DFT results

| Compound | Space group | Functional | Remark | Result |
|---|---|---|---|---|
| Ta7Li4PoO22 | R3, #146 | r2SCANh | - | cell volume (hexagonal axes) 2483 Å³; number of atoms in the cell 204; volume per atom 12.17 Å³ |
| Sc2H3P3O9 | P63/m | DFT (PBE) | - | conventional cell volume (34 atoms) 493.2 Å³; volume per atom 14.50 Å³ |
| CuW | P-1, #2 | r2SCAN meta-GGA | - | unit cell volume 55.71 Å³; number of formula units Z 2 |
| Ag3Al2GaSe6 | C2 | SevenNet-0 (machine-learned potential) | - | cell volume (24 atoms) 612.5 Å³ |
| Cd3Ca5 | P4/mmm, #123 | r2SCAN meta-GGA | - | cell volume V 253.2 Å³; number of formula units Z 1; volume per atom 31.65 Å³ |
| rock-salt NbC | - | RPBE | - | conventional cell volume (8 atoms) 91.17 Å³ |
| Pb7Ga2 | P-31m | PET-MAD-S 1.6 (machine-learned potential) | - | cell volume (9 atoms) 262.2 Å³ |
| RuCo3Ni3 | I4mm | r2SCAN meta-GGA | - | unit cell volume 155.8 Å³; number of formula units Z 2 |
| Au4V | C2/m, #12 | HSE06 hybrid DFT | - | cell volume 172.3 Å³; number of formula units Z 2 |
| Sr2YTaO6 | Fm-3m | r2SCAN meta-GGA | - | cell volume V (40 atoms) 580.8 Å³; volume per atom 14.52 Å³ |
| SnPb2SiAs4 | I-4, #82 | DFT (PBEsol) | - | unit cell volume 420.8 Å³; number of formula units Z 2; volume per atom 26.30 Å³ |
| SnWS4 | P1, #1 | r2SCAN+rVV10 | - | unit cell volume 125.1 Å³; number of formula units Z 1 |
| Ni6Pd | Immm, #71 | MEAM (force field) | - | unit cell volume (Z = 2) 162.1 Å³ |
| Cu2Mg2Ca | I4/mmm, #139 | MACE-MPA-0 (machine-learned potential) | - | volume of the conventional unit cell 209.7 Å³; number of formula units Z 2; volume per atom 20.97 Å³ |
| MoAl2O6 | Pbcn, #60 | r2SCAN+U | - | unit cell volume (36 atoms) 340.2 Å³ |
| Lu2NbO6H | Pc, #7 | r2SCAN meta-GGA | - | unit cell volume (Z = 4) 449.6 Å³ |
| Ga3Sb2As | P3m1 | r2SCAN meta-GGA | - | unit cell volume 161.1 Å³; number of atoms in the cell 6 |
| Cu6CaO6F2 | R-3m, #166 | r2SCAN meta-GGA | - | unit-cell volume (hexagonal axes) 602.1 Å³; number of atoms in the cell 45 |
| GaInS2 | Cm, #8 | PET-OMAD-S+D3(BJ) (machine-learned potential) | doubtful: it relaxed to a cell whose proportions differ from the given one's by over 8% | unit-cell volume 157.7 Å³; number of atoms in the cell 8; volume per atom 19.71 Å³ |
| AcK3Br6 | R-3, #148 | r2SCAN0 | - | volume of the conventional unit cell (hexagonal axes) 1301 Å³; number of formula units Z 3; volume per atom 43.38 Å³ |
| ZnNiMg2 | Fm-3m, #225 | vdW-DF-C09 | - | volume of the unit cell (Z = 4) 239.4 Å³ |
| ZnPd7 | Fm-3m, #225 | r2SCAN meta-GGA | - | cell volume V 470.4 Å³; number of formula units Z 4 |
| AlZn2LiO4 | I-42m, #121 | DFT-LDA | - | unit cell volume 168.5 Å³; number of formula units Z 2 |
| SnIn2Te | R3m, #160 | r2SCAN+rVV10 | - | unit cell volume (hexagonal axes, 12 atoms) 432.4 Å³; volume per atom 36.03 Å³ |
| Zr4HfN5 | R-3m, #166 | r2SCAN meta-GGA | - | unit-cell volume (hexagonal axes) 364.2 Å³; number of atoms in the cell 30 |
| InAg8 | I4/mmm, #139 | r2SCAN meta-GGA | - | cell volume V (18 atoms) 319.7 Å³ |
| Y3NbO7 | Cmcm | DFT (PBE) | - | unit cell volume (Z = 4) 588.0 Å³ |
| AgY2Ge | Amm2, #38 | AM05 | - | unit cell volume (8 atoms) 186.9 Å³ |
| MgGeBi2 | P4/mmm | r2SCAN meta-GGA | - | volume of the conventional unit cell 103.6 Å³; number of formula units Z 1; volume per atom 25.90 Å³ |
| Pt5Ir3Ni4Hf4 | Cmmm, #65 | r2SCAN meta-GGA | - | cell volume V (Z = 2) 473.0 Å³ |
| Si | C2/m, #12 | DFT (PBEsol) | - | unit cell volume (16 atoms) 333.3 Å³ |
| MnPb2Te2I2 | R-3m, #166 | r2SCAN+rVV10 | - | unit cell volume (hexagonal axes) 720.1 Å³; number of formula units Z 3 |